First-principles data

DFT (r2SCAN) predicts that Cs2PdCl4F in Amm2 has a density of 3.55 g/cm^3, a formation energy with respect to competing phases of 16 meV atom⁻¹, a cohesive energy (E_coh) of 3.15 eV atom⁻¹ and a N(EF) of 0.06 per eV per atom.
DFT (r2SCAN) gives KBH4 in #216 a density of 1.07 g/cm^3, a formation energy with respect to competing phases of 22 meV atom⁻¹ and a cohesive energy (E_coh) of 3.16 eV atom⁻¹. As measured, it has a density of 1.178 g/cm³ (cubic).
DFT (r2SCAN) predicts that CaAu2 in #227 has a density of 11.32 g/cm^3, a cohesive energy (E_coh) of 3.63 eV atom⁻¹ and a N(EF) of 0.548 per eV per atom.
DFT (r2SCAN) predicts that VAlB4 in P6/mmm has a density of 4.11 g/cm^3, a formation energy with respect to competing phases of 39 meV atom⁻¹, a cohesive energy (E_coh) of 5.88 eV atom⁻¹ and a N(EF) of 0.16 per eV per atom.
r2SCAN+D4 predicts that BiGeTe3 in #148 has a density of 6.41 g/cm^3 and a formation energy with respect to competing phases of -41 meV atom⁻¹.
DFT (r2SCAN) gives CuIn in #191 a density of 8.07 g/cm^3, a formation energy with respect to competing phases of -2 meV atom⁻¹, a cohesive energy (E_coh) of 3.21 eV atom⁻¹ and a N(EF) of 0.32 per eV per atom.
r2SCAN+rVV10 predicts that RbTe in #51 has a density of 4.72 g/cm^3, a formation energy with respect to competing phases of 32 meV atom⁻¹ and a cohesive energy (E_coh) of 2.67 eV atom⁻¹.
DFT (r2SCAN) gives Ga4Se5S in #1 a density of 4.76 g/cm^3, a formation energy with respect to competing phases of 4 meV atom⁻¹ and a cohesive energy (E_coh) of 3.41 eV atom⁻¹.
DFT (r2SCAN) gives PtGe2 in #225 a density of 10.32 g/cm^3 and a N(EF) of 0.34 per eV per atom.
DFT-PBEsol predicts that ZrNbRu2As2 in #115 has a density of 8.36 g/cm^3 and a N(EF) of 0.85 per eV per atom.
r2SCAN+rVV10 gives K2Li2Be3F10 in Fdd2 a density of 2.35 g/cm^3 and a cohesive energy (E_coh) of 4.88 eV atom⁻¹.
r2SCAN+rVV10 predicts that CsZnP in #129 has a density of 4.92 g/cm^3, a formation energy with respect to competing phases of 27 meV atom⁻¹ and a cohesive energy (E_coh) of 2.52 eV atom⁻¹.
DFT (r2SCAN) predicts that YRh2Bi in #225 has a density of 10.96 g/cm^3, a cohesive energy (E_coh) of 4.87 eV atom⁻¹ and a N(EF) of 1.07 per eV per atom.
DFT (r2SCAN) predicts that DyCoGa5 in P4/mmm has a density of 8.04 g/cm^3, a formation energy with respect to competing phases of -2 meV atom⁻¹ and a N(EF) of 0.26 per eV per atom.
DFT (r2SCAN) gives CaNiF6 in P42/m (no spin) a density of 3.24 g/cm^3 and a cohesive energy (E_coh) of 4.17 eV atom⁻¹.
r2SCAN+U gives ZnCo(PO4)(OH) in #2 a density of 3.70 g/cm^3 and a formation energy with respect to competing phases of -7 meV atom⁻¹.
r2SCAN+D4 predicts that HAsO2 in #14 has a density of 3.66 g/cm^3 and a formation energy with respect to competing phases of 32 meV atom⁻¹.
DFT (r2SCAN) predicts that Tl2MgCl4 in Pbam has a density of 4.96 g/cm^3, a formation energy with respect to competing phases of 3 meV atom⁻¹ and a cohesive energy (E_coh) of 3.19 eV atom⁻¹.
r2SCAN+rVV10 predicts that Pd2InSe3 in #164 has a density of 7.55 g/cm^3, a formation energy with respect to competing phases of 38 meV atom⁻¹, a cohesive energy (E_coh) of 3.73 eV atom⁻¹ and a N(EF) of 0.39 per eV per atom.
r2SCAN+U predicts that Fr2Fe2U3O13 in R-3m has a density of 6.74 g/cm^3 and a formation energy with respect to competing phases of 58 meV atom⁻¹.
r2SCAN+rVV10 predicts that hexagonal antiperovskite Ba3SbN has a density of 5.59 g/cm^3 and a cohesive energy (E_coh) of 3.99 eV atom⁻¹.
r2SCAN+U predicts that Li2FeTiO4 in #8 has a density of 4.09 g/cm^3 and a formation energy with respect to competing phases of 39 meV atom⁻¹.
DFT (r2SCAN) predicts that KSnAsTe in Pca21 has a density of 4.08 g/cm^3, a formation energy with respect to competing phases of 36 meV atom⁻¹ and a cohesive energy (E_coh) of 2.89 eV atom⁻¹.
r2SCAN+U predicts that LiCo2O3 in #12 has a density of 5.54 g/cm^3 and a formation energy with respect to competing phases of 44 meV atom⁻¹.